Calculated properties

At the r2SCAN+rVV10 level, Tl3LaCe2Se6 (C2/m) shows an unsigned on-site spin magnetic moment (Ce, w/ SOC) of 0.97 Bohr magnetons.

According to r2SCAN meta-GGA, LaPtCu2 (R3m) (lattice parameters set to LaNiCu2 values) (remark: without LO-TO splitting) has a highest optical phonon frequency at Γ of 255 cm^-1.

According to r2SCAN+rVV10 shifted to the HSE06 gap, Ca2SnS4 (Cmmm) has a refractive index n (λ → ∞) of 2.27, an ion-clamped dielectric constant of 5.16, a real part of the complex refractive index at 589 nm of 2.44, an optical anisotropy Δn in the long-wavelength limit of 0.091, an optical birefringence at 589 nm of 0.121 and a direct absorption onset at α = 1 μm⁻¹ of 2.30 eV.

According to r2SCAN+rVV10, Y2BiSb (I41/amd) has an EFG Vzz (Sb) of -1.24 ×10²¹ V/m², a Sb quadrupolar asymmetry parameter ηQ of 0.00, an unsigned quadrupole coupling constant (QCC) of Sb of 16.3 MHz and a highest Sb NQR frequency of 4.89 MHz.